Calculated properties

Crystal, Symmetry, Method, Refractive index at 589 nm (across c), Refractive index at 589 nm (along c)
C9H27Ge4, R-3, r2SCAN+rVV10 shifted to the HSE06 gap, 1.77, 1.80